First-principles data

NbWCN in Pm, (001) plane strained biaxially by -1.5% | DFT (r2SCAN) | DOS within ~0.2 eV of EF: 0.276 states/eV per atom | total energy per atom referenced to zero strain: 6.299 meV/atom | average in-plane stress (tensile positive): -5.248 GPa